Simulation summary

Calculations on Ni2InSn2 [P3m1] with OFR2 yield a unit cell volume (Z = 1) of 89.06 Å³.
With HSE, we obtain for wadeite-type Rb2TiSi3O9 a cell volume (Z = 2) of 415.5 Å³.
Calculations on CaSnN2 [I-42d] with HSE yield a cell volume of 253.4 Å³, a number of formula units Z of 4 and a volume per atom of 15.84 Å³.
Calculations on copper dichloride [P21/c] with DFT-LDA (remark: doubtful: it relaxed to a cell whose proportions differ from the given one's by over 8%) yield a unit cell volume (Z = 2) of 107.9 Å³.
With r2SCAN+rVV10, we obtain for CaBi2 [Cmcm] a volume of the conventional unit cell (12 atoms) of 366.6 Å³ and a volume per atom of 30.55 Å³.
Calculations on BaSrLuAsO6 [F-43m] with AM05 yield a unit cell volume of 527.1 Å³ and a number of atoms in the cell of 40.
With SevenNet-0 (machine-learned potential), we obtain for La4ZnPdN4 [Cmmm] a conventional cell volume of 365.8 Å³ and a number of formula units Z of 2.
With PET-MAD-S 1.6 (machine-learned potential), we obtain for zinc telluride [Pnma] (remark: doubtful: it relaxed to a cell whose proportions differ from the given one's by over 8%) a cell volume of 232.6 Å³, a number of formula units Z of 4 and a volume per atom of 29.08 Å³.